r²SCAN predicts that CuAlF6 (R-3, #148) has a vibrational free energy F_vib at T = 50 K of 65 meV/atom, a vibrational free energy F_vib at T = 100 K of 64 meV/atom, a vibrational free energy F_vib at T = 200 K of 56 meV/atom, a vibrational free energy F_vib at T = 298 K of 41 meV/atom, a vibrational free energy F_vib at T = 600 K of -42 meV/atom and a vibrational free energy F_vib at T = 1000 K of -208 meV/atom.
r2SCAN+U gives CaLa2CoO6 (P21/c, #14) a conduction-band density-of-states effective mass of 16 mₑ, an effective DOS N_c (T = 300 K) of 1.5e+21 per cm³, an energy separation to the next conduction band of the same spin of 0.00 eV, a separation between E_c↑ and E_c↓ of 0.00 eV, a hole mass of 4.9 mₑ and a hole DOS mass m_dh of 3.2 mₑ.
r²SCAN predicts that RuAl5 (P-62m) has a Ru-site V_zz of -0.44 ×10²¹ V/m², an EFG asymmetry (Ru) of 0.00, a magnitude of C_Q(Ru) of 4.89 MHz and a highest Ru NQR frequency of 1.47 MHz.
r²SCAN gives BaPd2Sn2 (P21/m, #11) a R(450 nm) of 39 %, a R(550 nm) of 64 %, a R(633 nm) of 68 % and a R(650 nm) of 69 %.
PET-OMat-S (machine-learned potential) predicts that Zr2NbSb (P4/mmm, #123) has a mean atomic volume of 21.3 A^3/atom.
r²SCAN predicts that KCaPO4 (Pnma, #62) has an energy above the hull (EAH) of 0.0 meV/atom, an energy of cohesion of 5.40 eV per atom and a crystallographic density D_x of 3.20 g/cm3.
r2SCAN+rVV10 with independent particles and HSE06's gap, at long wavelengths predicts that Ba16GeO17 (P21/m, #11) (gap: HSE06, wavelength: 589, thickness: 500) has an independent-particle refractive index in the long-wavelength limit of 2.00 and an independent-particle birefringence Δn in the long-wavelength limit of 0.123.
r²SCAN gives BaMg4Ge2 (P42/mnm, #136) a lightness (L*) of 80, a CIE a* of -4, a CIELAB b* (+ yellow, − blue) of 2 and a metric chroma C*_ab of 5.
GGA-PBEsol gives BaBiN3 (Pm-3m, #221) an average DOS within approximately ±0.2 eV of the Fermi level of 1.109 states/eV per atom, a Voigt–Reuss–Hill shear modulus of 33.67 GPa, an aggregate Young's modulus Y (VRH) of 90.51 GPa, an elastic stiffness constant C11 of 218.8 GPa, an elastic stiffness constant C12 of 35.53 GPa and an elastic stiffness constant C44 of 14.56 GPa.
r²SCAN gives Hf3Rh2Pd (P4/mmm, #123) a plasma energy ħω_p of 5.61 eV, an RMS Fermi velocity of 5.18 ×10⁵ m/s, an electrical resistivity times electron MFP of 8.53 ×10⁻¹⁶ Ω m², a plasma frequency along the direction where it is lowest of 4.10 eV, a maximum Drude plasma frequency of 6.23 eV and a product of bulk resistivity and mean free path (ρ_0λ) along the optimal axis of 7.05 ×10⁻¹⁶ Ω m².
r²SCAN gives the (10-2) surface of Ca2TiVN4 (P21/m, #11) a surface energy per unit area of 1.16 J m-2.
r²SCAN predicts that Mg3Cu4In (I4/mmm, #139) has an average DOS within approximately ±0.2 eV of the Fermi level of 0.223 states/eV per atom, a Voigt–Reuss–Hill shear modulus of 50.55 GPa, an aggregate Young's modulus Y (VRH) of 126.5 GPa, an elastic stiffness constant C11 of 173.1 GPa, an elastic stiffness constant C12 of 16.08 GPa and an elastic stiffness constant C13 of 65.75 GPa.